Simulation summary

compound & space group & functional & result \\
\hline
HgBiP & R3m & DFT (PBEsol) & unit cell volume (hexagonal axes) 233.9 Å³; number of atoms in the cell 9 \\
RbLa$_7$Sb$_4$Te$_4$ & R$\bar{3}$m & r²SCAN+rVV10 & conventional cell volume (hexagonal axes, Z = 3) 1722 Å³ \\